DFT results

r2SCAN+rVV10 run on Cs1 Cu1 Po3 Th1 [Pnma, orthorhombic], (101) slab finished: surface ionisation energy = 4.1 eV
r2SCAN+U run on strontium magnesium nickel fluoride (SrMg2NiF8) [Cmmm, orthorhombic], (110) slab, half a plane of Mg termination above F, from the bulk band edges finished: surface ionisation energy = 7.8 eV
r2SCAN+rVV10 run on cotunnite (PbCl2) [Pnma, orthorhombic], (100) slab, Cl termination above Cl and Pb, from the bulk band edges finished: surface ionisation energy = 7.7 eV
PBEsol+D3 run on Ga2 Ge1 S1 [I-42d, tetragonal], (110) slab, film thickness 4.0 Å finished: surface ionisation energy = 5.1 eV
r2SCAN+rVV10 run on barium aluminum telluride (BaAl2Te4) [P4/nbm, tetragonal], (100) slab finished: surface ionisation energy = 5.8 eV
HSE06 hybrid DFT run on Ag1 In1 Se1 Te1 [Cc, monoclinic], (010) slab, Ag termination above InTeSe, from the bulk band edges finished: surface ionisation energy = 5.7 eV
r2SCAN-L run on Ra2GeO4 [I4/mmm], (001) surface, 13.3 Å film finished: surface ionisation energy = 2.6 eV
HSE06 hybrid DFT run on MnPO4·H2O [C2/c, monoclinic], (111) slab, O termination above O, from the bulk band edges finished: surface ionisation energy = 9.2 eV
r2SCAN+rVV10 run on Ba1 Cl2 F2 Pb1 [P4/nmm, tetragonal], (001) slab finished: surface ionisation energy = 7.4 eV
WC run on barium silicide (Ba2Si) [Pnma, orthorhombic], (010) slab, film thickness 7.9 Å finished: surface ionisation energy = 1.0 eV
r2SCAN meta-GGA run on Ca2 O2 Sb2 Se3 [C2/m, monoclinic], (110) slab, Se termination above SbO, from the bulk band edges finished: surface ionisation energy = 4.2 eV
r2SCAN+rVV10 run on Al1 Bi2 Br1 Cl4 Se2 [P-1, triclinic], (101) slab, half a plane of Br termination above Cl, from the bulk band edges finished: surface ionisation energy = 6.6 eV
HSE12s run on CsMgBi intermetallic [P4/nmm, tetragonal], (100) slab, film thickness 7.5 Å finished: surface ionisation energy = 3.5 eV
r2SCAN+U run on lutetium molybdenum oxide (LuMoO4) [C2/c, monoclinic], (010) slab, 2 O termination above Lu, from the bulk band edges finished: surface ionisation energy = 6.1 eV
r2SCAN+rVV10 run on As1 S2 [P21, monoclinic], (11-1) slab, S termination above AsS and 2 S, from the bulk band edges finished: surface ionisation energy = 5.8 eV
SG4 run on cesium lanthanum telluride (CsLaTe2) [R3m, rhombohedral], (11-20) slab, film thickness 11.7 Å finished: surface ionisation energy = 3.9 eV
r2SCAN+U run on Sc7V9O24 [P1], (10-1) surface, ending in O over VO, from the bulk band edges finished: surface ionisation energy = 4.1 eV
r2SCAN meta-GGA run on Al1 I1 Te1 [Pbca, orthorhombic], (001) slab finished: surface ionisation energy = 6.5 eV
HSE06@PBE run on In3Ga3Se4Te2 [Cm], sheet, 2 layers (remark: doubtful) finished: surface ionisation energy = 5.6 eV
r2SCAN+rVV10 run on rhenium telluride (ReTe2) [P-1, triclinic], (001) slab finished: surface ionisation energy = 4.8 eV
r2SCAN meta-GGA run on LaNiBi [F-43m], (100) surface, ending in LaBi over Ni, from the bulk band edges finished: surface ionisation energy = 3.3 eV
r2SCAN+U run on Gd1 K2 O8 Rb1 V2 [P-3m1, trigonal], (0001) slab finished: surface ionisation energy = 6.2 eV
HSE06 hybrid DFT run on yttrium cobalt oxide (YCo3O6) [C2/m, monoclinic], (10-1) slab, 3 O termination above YCo3, from the bulk band edges finished: surface ionisation energy = 6.6 eV
HSE06 hybrid DFT run on Hf1 O5 Te1 [C2/c, monoclinic], (001) slab, half a plane of Te termination above O, from the bulk band edges finished: surface ionisation energy = 7.9 eV
HSE06 hybrid DFT run on C14H18Cu2N2O14 [P-1], (010) surface, ending in half a plane of H over HO (out of HO2N), CuO (out of CuCHO), O, HO, O (out of HO) and 2 C, from the bulk band edges finished: surface ionisation energy = 7.6 eV
HSE06 hybrid DFT run on LaSi3N5 [P212121], (001) surface, ending in N over LaSiN, from the bulk band edges finished: surface ionisation energy = 5.7 eV
HSE06 hybrid DFT run on SnHgS2 [P-3m1], (11-20) surface, 3.6 Å film finished: surface ionisation energy = 5.8 eV
r2SCAN+rVV10 run on Ag2 K1 S4 Sb1 [I-42m, tetragonal], (001) slab finished: surface ionisation energy = 5.4 eV
HSE06 hybrid DFT run on Ca1 O8 P2 Sn1 Sr1 [P21/m, monoclinic], (001) slab, Sn termination above O, from the bulk band edges finished: surface ionisation energy = 6.5 eV
HSE06 hybrid DFT run on CdZnSe2 [Cm], (30-1) surface, ending in Se over Cd2Zn2Se3, from the bulk band edges finished: surface ionisation energy = 6.2 eV
HSE06 hybrid DFT run on titanium tin oxide (TiSnO4) [I41md, tetragonal], (110) slab, 2 O termination above TiSn, from the bulk band edges finished: surface ionisation energy = 8.7 eV
r2SCAN meta-GGA run on antifluorite Rb2S, (111) slab finished: surface ionisation energy = 3.0 eV